Q: What does r2SCAN+U give for NiIn(BO3)2 (space group P-1)?
A: The mean Bader charge (Ni) is 1.55 e, the mean Bader charge (In) is 2.06 e, the mean Bader charge (B) is 2.42 e and the mean Bader charge (O) is -1.41 e.

Q: What does r²SCAN give for CaO (space group P63/mmc)?
A: The mean Bader charge (Ca) is 1.52 e and the mean Bader charge (O) is -1.52 e.

Q: What does r²SCAN give for Hf2TaAg (space group P4/mmm)?
A: The mean Bader charge (Hf) is 0.92 e, the mean Bader charge (Ta) is -0.73 e and the mean Bader charge (Ag) is -1.11 e.

Task: estimate the r2SCAN+rVV10 result for In4S3 (space group Pnnm).
Answer: mean Bader charge (In) 0.77 e and mean Bader charge (S) -1.02 e